{"formula": "β-YF3-type F₃Sm", "experiment": "F3Sm (phase not stated): heat capacity 96.2 J/(mol K) (298 K)", "xc": "r²SCAN", "isochoric heat capacity (50 K) [J/(mol K)]": 14.0, "isochoric heat capacity (100 K) [J/(mol K)]": 41.2, "isochoric heat capacity (200 K) [J/(mol K)]": 74.0, "isochoric heat capacity (298 K) [J/(mol K)]": 86.4, "isochoric heat capacity (600 K) [J/(mol K)]": 96.0, "isochoric heat capacity (1000 K) [J/(mol K)]": 98.4}
{"formula": "phase II CsNO₃", "experiment": "standard entropy 155 J/(mol K) (298 K)", "xc": "r²SCAN", "vibrational entropy (50 K) [J/(mol K)]": 30.5, "vibrational entropy (100 K) [J/(mol K)]": 68.5, "vibrational entropy (200 K) [J/(mol K)]": 116.5, "vibrational entropy (298 K) [J/(mol K)]": 148.5, "vibrational entropy (600 K) [J/(mol K)]": 215.0, "vibrational entropy (1000 K) [J/(mol K)]": 272.0}
{"formula": "Tl2MoO4", "sg": "C2", "xc": "r²SCAN", "isochoric heat capacity (50 K) [J/(mol K)]": 72.8, "isochoric heat capacity (100 K) [J/(mol K)]": 100.8, "isochoric heat capacity (200 K) [J/(mol K)]": 128.1, "isochoric heat capacity (298 K) [J/(mol K)]": 143.5, "isochoric heat capacity (600 K) [J/(mol K)]": 163.1, "isochoric heat capacity (1000 K) [J/(mol K)]": 170.1}
{"formula": "orthorhombic Cu₂GeS₃", "sg": "Imm2", "experiment": "Cu2GeS3 (Cc): standard entropy 189 J/(mol K) (298 K, EMF); Cu2GeS3 (high-temperature cubic, F-43m): linear thermal expansion coefficient 7.2 10⁻⁶/K (polycrystal); Cu2GeS3 (high-temperature, F-43m): heat capacity 151 J/(mol K) (300 K)", "xc": "PET-OMAD-S (machine-learned potential)", "lowest optical phonon at the zone centre (negative if imaginary) [cm⁻¹]": 68.62, "mean linear thermal expansion coefficient at 300 K [10⁻⁶/K]": 8.618, "mean Grüneisen parameter at 300 K": 1.018, "heat capacity at constant pressure at 300 K [J/(mol K)]": 136.80, "entropy at 298.15 K [J/(mol K)]": 187.86}